Formula	Symmetry	Functional	Result
AgIr4Te8	F-43m	r2SCAN+rVV10	conventional cell volume 1380 Å³; number of atoms in the cell 52; volume per atom 26.53 Å³
InAgCu2Sn8	I4/mmm	DFT-PBEsol	conventional cell volume 588.1 Å³; number of formula units Z 2; volume per atom 24.50 Å³
MgIn10Se10S6	R3m	DFT-r2SCAN	conventional cell volume (hexagonal axes) 2099 Å³; number of atoms in the cell 81; volume per atom 25.91 Å³
MgCr2O4	I4_1/amd	DFT-PBEsol	conventional cell volume (28 atoms) 284.9 Å³
TlS	Fm-3m	DFT-r2SCAN	conventional cell volume 194.6 Å³; number of formula units Z 4; volume per atom 24.32 Å³
Sc2ON	I4_1/amd	DFT-PBEsol	conventional cell volume 174.7 Å³; number of atoms in the cell 16
TiCrCSi	R3m	DFT-PBEsol	conventional cell volume (hexagonal axes, 12 atoms) 139.0 Å³
Na2PdF3Br	Amm2	DFT-r2SCAN	conventional cell volume 234.6 Å³; number of formula units Z 2